DFT results

Crystal; Symmetry; Theory; Result
Au4PdSn3; Pmm2, No. 25; PBEsol; cell volume V (8 atoms) 169.2 Å³
Pb2MgZnTe4; Pm; PET-MAD-S 1.6 (machine-learned potential); volume of the unit cell (8 atoms) 303.9 Å³
ordered Sn0.75Si0.25; Pmma, No. 51; r²SCAN; "unit cell volume (8 atoms) 248.8 Å³; volume per atom 31.10 Å³"
SmThN2; R-3m, No. 166; r²SCAN; "cell volume V (hexagonal axes) 201.0 Å³; number of formula units Z 3; volume per atom 16.75 Å³"
HfNb; Pm-3m, No. 221; PET-OMat-S (machine-learned potential); unit cell volume (Z = 1) 39.97 Å³
HfTiCN; P4/mmm; PW91; volume of the unit cell (Z = 1) 44.33 Å³
KTaS2; R-3m; r²SCAN; "volume of the conventional unit cell (hexagonal axes, 12 atoms) 244.7 Å³; volume per atom 20.39 Å³"
InAlN2; I-42d; PET-OMAD-S (machine-learned potential); "unit-cell volume 203.8 Å³; number of formula units Z 4"
Co4IrNiAl6; P4mm, No. 99; SevenNet-l3i5 (machine-learned potential); unit cell volume (Z = 1) 144.5 Å³
CsRbNa4As2; Pmm2; PBEsol; "unit-cell volume 258.6 Å³; number of atoms in the cell 8"
Y2SbO2; I4/mmm, No. 139; r²SCAN; "unit cell volume 196.2 Å³; number of formula units Z 2"
SrAg4Zn; P-6m2, No. 187; r²SCAN; "unit-cell volume 126.5 Å³; number of formula units Z 1"
ScIrRuB2; I-4m2; HSE06; conventional cell volume (10 atoms) 121.7 Å³
VNi2; I4/mmm; HSE06; "unit cell volume (Z = 2) 67.11 Å³; volume per atom 11.19 Å³"
SrCa4O5; C2/m, No. 12; PBEsol; "unit cell volume 284.0 Å³; number of formula units Z 2"
Mn4Ir2Rh4Pt2Al3Ga; Fmm2, No. 42; SevenNet-0 (machine-learned potential); "unit cell volume 903.9 Å³; number of formula units Z 4"
NbPb2CGe2; I-4m2, No. 119; HSE06; "unit cell volume (12 atoms) 280.0 Å³; volume per atom 23.33 Å³"
Tl3InTe3; P-1; r²SCAN+rVV10; "unit cell volume 482.0 Å³; number of formula units Z 2"
Sr3Y8AgF32; Cm, No. 8; r²SCAN0; "cell volume V 1144 Å³; number of atoms in the cell 88; volume per atom 13.00 Å³"
TiNb2Ga; Ama2; r²SCAN; "unit-cell volume 270.2 Å³; number of formula units Z 4; volume per atom 16.89 Å³"
La4Zn2Al; R-3m, No. 166; r²SCAN; "unit cell volume (hexagonal axes) 607.7 Å³; number of formula units Z 3"
1T-LiTiS2; -; PBEsol; "unit-cell volume (4 atoms) 60.97 Å³; volume per atom 15.24 Å³"
B4NP3; P3m1, No. 156; GFN1-xTB (tight binding); conventional cell volume (Z = 1) 83.97 Å³
ordered BeSe0.25S0.75; P-43m, No. 215; PET-OMAD-S (machine-learned potential); "cell volume 118.6 Å³; number of atoms in the cell 8"